First-principles data

Compound  Symmetry  System  Method  Remark  Result
m-hafnium oxide  -  Ca on the Hf site paired with Zr on the Hf site  PBE0  -  pairing energy (isolated defects minus complex) for (Ca(Hf)-Zr(Hf))^-2 from Ca(Hf)^-2 + Zr(Hf)^0 0.05 eV
anatase TiO2  I41/amd  Y on Ti's site next to interstitial H  HSE  the host may rearrange around Y_Ti(+1)  pairing energy (isolated defects minus complex) for Fermi level at the host's own trapped hole's level -0.03 eV
monoclinic zirconia  -  F on the O site paired with Sc on the Zr site  r²SCAN  -  pairing energy (isolated defects minus complex) for (F(O)-Sc(Zr))^0 from F(O)^+1 + Sc(Zr)^-1 0.46 eV
ZnO (zinc oxide)  -  N on the O site paired with S on the O site  HSE  N_O–S_O can rearrange into a lower defect; the host may rearrange around N_O(+3)  pairing energy (isolated defects minus complex) for (N(O)-S(O))^+3 from N(O)^+3 + S(O)^0 0.71 eV